When Zn2PdTi3 in Pmmm, orthorhombic is calculated with DFT-r2SCAN, the mean-field estimate of the ordering temperature is 335 K, the paramagnetic Curie–Weiss temperature is 271 K and the magnon bandwidth W is 456 meV. When GaCoLi2F8 in Cmmm, orthorhombic is calculated with r2SCAN+U, the mean-field estimate of the ordering temperature is 10 K, the paramagnetic Curie–Weiss temperature is -9.4 K, the magnon bandwidth W is 1.3 meV and the speed of the fastest magnons is 1.1 km/s. When CoMgLa in P-1, triclinic is calculated with DFT-r2SCAN, the mean-field estimate of the ordering temperature is 420 K, the paramagnetic Curie–Weiss temperature is 420 K and the magnon bandwidth W is 396 meV. When CuUO4 in P21/c is calculated with r2SCAN+U, the mean-field estimate of the ordering temperature is 25 K, the paramagnetic Curie–Weiss temperature is -7.7 K, the magnon bandwidth W is 24 meV and the speed of the fastest magnons is 8.6 km/s. When CoNa6S4 in P6_3mc, hexagonal is calculated with DFT-r2SCAN, the mean-field estimate of the ordering temperature is 12 K and the paramagnetic Curie–Weiss temperature is -18 K. When cobalt aluminum oxide spinel is calculated with r2SCAN+U, the mean-field estimate of the ordering temperature is 24 K and the paramagnetic Curie–Weiss temperature is -58 K. When it is measured, the Curie-Weiss temperature is -89 K (spinel). When Al8FeSc2 in P4/mmm, tetragonal is calculated with DFT-r2SCAN, the mean-field estimate of the ordering temperature is 707 K, the paramagnetic Curie–Weiss temperature is -364 K and the magnon bandwidth W is 365 meV. We ran r2SCAN+U on MgVO(PO4) in P-1 and found that its mean-field estimate of the ordering temperature is 88 K, its paramagnetic Curie–Weiss temperature is 88 K, its magnon bandwidth W is 47 meV, its magnon stiffness constant D is 5.7 meV Å² and its A_exch is 0.05 pJ/m. We ran DFT-r2SCAN on CsRuS2O8 in C2/m, monoclinic and found that its mean-field estimate of the ordering temperature is 73 K and its paramagnetic Curie–Weiss temperature is -76 K. When Mg4CuO5 in I4/mmm, tetragonal is calculated with DFT-r2SCAN, the mean-field estimate of the ordering temperature is 472 K, the paramagnetic Curie–Weiss temperature is 472 K and the magnon bandwidth W is 523 meV. We ran DFT-r2SCAN on RuAgF5 in C2/c, monoclinic and found that its mean-field estimate of the ordering temperature is 60 K, its paramagnetic Curie–Weiss temperature is -59 K, its magnon bandwidth W is 16 meV, its speed of the fastest magnons is 8.9 km/s and its slowest spin-wave velocity vsw is 0.85 km/s. We ran r2SCAN+U+rVV10 on MnNa6Br6Cl2 in Fm-3m, cubic and found that its mean-field estimate of the ordering temperature is 1.3 K, its paramagnetic Curie–Weiss temperature is -3.9 K and its magnon bandwidth W is 0.27 meV. When InNi4 in I4/m, tetragonal is calculated with DFT-r2SCAN, the mean-field estimate of the ordering temperature is 238 K, the paramagnetic Curie–Weiss temperature is 238 K and the magnon bandwidth W is 538 meV. We ran r2SCAN+U on NiZnF4 in C2/c, monoclinic and found that its mean-field estimate of the ordering temperature is 6.4 K and its paramagnetic Curie–Weiss temperature is 3.5 K. When Ni2IrAu in P4/mmm is calculated with DFT-r2SCAN, the mean-field estimate of the ordering temperature is 484 K, the paramagnetic Curie–Weiss temperature is 426 K and the magnon bandwidth W is 757 meV. We ran DFT-r2SCAN on Rb3Mn2Cl8 in C2/m and found that its mean-field estimate of the ordering temperature is 157 K, its paramagnetic Curie–Weiss temperature is 155 K and its magnon bandwidth W is 33 meV. When TiNbPt2 in P4/mmm is calculated with DFT-r2SCAN, the mean-field estimate of the ordering temperature is 353 K, the paramagnetic Curie–Weiss temperature is 353 K and the magnon bandwidth W is 694 meV. When chromium orthovanadate (CrVO4) in C2/m, monoclinic is calculated with r2SCAN+U, the mean-field estimate of the ordering temperature is 102 K and the paramagnetic Curie–Weiss temperature is 101 K. When W2NiMgO8 in P1, triclinic is calculated with r2SCAN+U (remark: Some of its fitted couplings may be false, so none of these values can be relied on), the mean-field estimate of the ordering temperature is 13 K, the paramagnetic Curie–Weiss temperature is -12 K, the magnon bandwidth W is 3.8 meV and the speed of the fastest magnons is 2.8 km/s.